With PBE+U, we obtain for MnNi7O8 (Fm-3m) a unit cell volume of 613.1 Å³ and a number of atoms in the cell of 64.

Calculations on InGa2As3 (I-4m2) with PET-MAD-S 1.6 (machine-learned potential) yield a cell volume V (Z = 2) of 295.7 Å³ and a volume per atom of 24.64 Å³.

Calculations on BaGdAgSeS2 (Cmcm) with r2SCAN+rVV10 yield a unit cell volume of 613.0 Å³, a number of formula units Z of 4 and a volume per atom of 25.54 Å³.

Calculations on Ga2BAlN3As (Pm) with r2SCAN yield a unit cell volume (8 atoms) of 94.87 Å³.

Calculations on K2AgCuTe2 (P-6m2) with mBEEF yield a unit cell volume (Z = 1) of 185.2 Å³.

With PBEsol, we obtain for NiAl (P-6m2) a unit cell volume (2 atoms) of 24.38 Å³ and a volume per atom of 12.19 Å³.

Calculations on Y3Ta3OsIr4PtSb6 (P-62m) with r2SCAN yield a volume of the unit cell (18 atoms) of 363.1 Å³ and a volume per atom of 20.17 Å³.

Calculations on ZrSn3O8 (I-42m) with rigid-ion Morse (force field) yield a conventional cell volume of 274.5 Å³, a number of atoms in the cell of 24 and a volume per atom of 11.44 Å³.

With r2SCAN+rVV10, we obtain for In7AlAs8 (F-43m) a cell volume of 1752 Å³ and a number of formula units Z of 4.

With PBEsol, we obtain for La6As2SbBiP2 (C2/m) a unit-cell volume of 716.7 Å³ and a number of atoms in the cell of 24.

With r2SCAN, we obtain for La4IrO7 (C2/m) a unit cell volume of 372.7 Å³, a number of atoms in the cell of 24 and a volume per atom of 15.53 Å³.

With r2SCAN, we obtain for Ru3IrGa4 (Im-3m) a cell volume (16 atoms) of 217.1 Å³.

Calculations on CoIr3Si2 (Pmc21) with r2SCAN yield a unit cell volume (Z = 2) of 155.8 Å³.

Calculations on Y2PdZnO6 (R-3) with HSE06 yield a conventional cell volume (hexagonal axes, Z = 3) of 352.8 Å³.

Calculations on magnesium metaborate (I422) with r2SCAN yield a conventional cell volume of 114.8 Å³ and a number of formula units Z of 2.

Calculations on Y4Fe3CoB4 (Pmm2) with r2SCAN yield a conventional cell volume (12 atoms) of 182.8 Å³.

Calculations on La2FeAlO6 (P4/mmm) with PET-OMat-S (machine-learned potential) yield a volume of the unit cell of 112.5 Å³ and a number of formula units Z of 1.

Calculations on Re2S2SeTe (P3m1) with rev-vdW-DF2 yield a cell volume of 118.4 Å³ and a number of atoms in the cell of 6.

With GFN1-xTB (tight binding), we obtain for CSi7 (P-43m) a volume of the unit cell of 151.1 Å³ and a number of formula units Z of 1.

Calculations on gamma-copper monobromide with GFN1-xTB (tight binding) yield a unit-cell volume of 196.0 Å³ and a number of atoms in the cell of 8.

With PET-OMat-S (machine-learned potential), we obtain for InGa4P3As2 (R3m) a volume of the unit cell (hexagonal axes) of 693.6 Å³, a number of formula units Z of 3 and a volume per atom of 23.12 Å³.

Calculations on BaHf4S8 (R3m) with r2SCAN yield a volume of the conventional unit cell (hexagonal axes) of 1044 Å³ and a number of formula units Z of 3.

Calculations on Ta5W3N8 (C2/m) with PBEsol yield a unit cell volume (32 atoms) of 330.4 Å³.

With r2SCAN+rVV10, we obtain for Cs2Sb3As3Te (P-1) a unit-cell volume (Z = 4) of 1412 Å³.